{"compound": "Ni2CuBiO6", "space_group": "#2", "method": "r2SCAN+U+rVV10", "unit-cell volume [Å³]": 205.8, "number of atoms in the cell": 20}
{"compound": "Pb2NaCsI6", "space_group": "#146", "method": "r2SCAN+rVV10", "unit-cell volume (hexagonal axes) [Å³]": 1355, "number of formula units Z": 3}
{"compound": "MnLuF6", "space_group": "#15", "method": "r2SCAN+U", "unit cell volume [Å³]": 653.4, "number of atoms in the cell": 32}
{"compound": "BiCo2O6", "space_group": "#162", "method": "PET-OMat-S (machine-learned potential)", "volume of the unit cell (9 atoms) [Å³]": 98.14}
{"compound": "Ga2CaN2", "space_group": "#166", "method": "r2SCAN meta-GGA", "unit cell volume (hexagonal axes) [Å³]": 198.2, "number of atoms in the cell": 15}
{"compound": "ZnSc2SiO6", "space_group": "#146", "method": "rigid-ion Morse (force field)", "volume of the unit cell (hexagonal axes, 30 atoms) [Å³]": 313.3, "volume per atom [Å³]": 10.44}
{"compound": "ScTi3N4", "space_group": "Pm-3m", "method": "OFR2", "conventional cell volume [Å³]": 78.61, "number of formula units Z": 1}
{"compound": "rhombohedral perovskite TiHgO3", "space_group": "#167", "method": "r2SCAN meta-GGA", "unit cell volume (hexagonal axes, 30 atoms) [Å³]": 342.6}
{"compound": "GaFe2B2", "space_group": "#65", "method": "r2SCAN meta-GGA", "cell volume [Å³]": 91.40, "number of formula units Z": 2}
{"compound": "ScHBrCl", "space_group": "P63mc", "method": "r2SCAN+rVV10", "cell volume [Å³]": 144.1, "number of atoms in the cell": 8}
{"compound": "InHg2CuSe4", "space_group": "#8", "method": "HISS", "unit cell volume [Å³]": 426.4, "number of atoms in the cell": 16}
{"compound": "BiFe3O8", "space_group": "#166", "method": "DFT (PBE)", "conventional cell volume (hexagonal axes, Z = 3) [Å³]": 450.1}